r²SCAN+SOC run on orthorhombic SnAg2TeSe2 in Cmc2_1, holes (remark: The undoped crystal's own electrons and holes change the coefficient by 10 μV/K or more up to 10¹⁸ per cm³ at 300 K, up to 10¹⁹ at 600 K and up to 10²⁰ at 900 K, and the second set's often at heavier doping and lower temperature too. Those values, of which some even have their sign reversed, hang on the gap, and on giving electrons and holes the same relaxation time. r2SCAN usually makes a gap too narrow. HSE06 gives these bands a gap of 0.63 eV) finished: S (600 K, doping 1e+18 cm⁻³) = -110 μV/K, S (600 K, doping 1e+19 cm⁻³) = 264 μV/K, S (600 K, doping 1e+20 cm⁻³) = 220 μV/K, S (600 K, doping 1e+21 cm⁻³) = 96 μV/K
r²SCAN+SOC run on monoclinic RbH2PO4·H2O in P2_1/c, holes (remark: The holes are so heavy that they may hop rather than move in bands, which the calculation assumes) finished: S (600 K, doping 1e+18 cm⁻³) = 856 μV/K, S (600 K, doping 1e+19 cm⁻³) = 658 μV/K, S (600 K, doping 1e+20 cm⁻³) = 460 μV/K, S (600 K, doping 1e+21 cm⁻³) = 262 μV/K
r²SCAN+SOC run on tetragonal BiAg2LaO2Se2 in P4mm, electrons (remark: The undoped crystal's own electrons and holes change the coefficient by 10 μV/K or more up to 10¹⁸ per cm³ at 600 K and up to 10¹⁹ at 900 K, and the second set's often at heavier doping and lower temperature too. Those values hang on the gap, and on giving electrons and holes the same relaxation time. r2SCAN usually makes a gap too narrow. HSE06 gives these bands a gap of 0.92 eV) finished: S (600 K, doping 1e+18 cm⁻³) = -379 μV/K, S (600 K, doping 1e+19 cm⁻³) = -218 μV/K, S (600 K, doping 1e+20 cm⁻³) = -77 μV/K
r²SCAN+SOC run on tetragonal KSb4F13 in I4/m, holes (remark: The holes are so heavy that they may hop rather than move in bands, which the calculation assumes) finished: S (600 K, doping 1e+18 cm⁻³) = 791 μV/K, S (600 K, doping 1e+19 cm⁻³) = 593 μV/K, S (600 K, doping 1e+20 cm⁻³) = 395 μV/K, S (600 K, doping 1e+21 cm⁻³) = 199 μV/K